| crystal | symmetry | theory | average frequency weighted by the Ti partial VDOS [cm⁻¹] | average frequency weighted by the Ni partial VDOS [cm⁻¹] | average frequency weighted by the Bi partial VDOS [cm⁻¹] | average frequency weighted by the Sb partial VDOS [cm⁻¹] |
|---|---|---|---|---|---|---|
| Bi$_2$Ni$_4$Ti$_3$Sb$_2$ | I-42m | r2SCAN meta-GGA | 227 | 207 | 105 | 150 |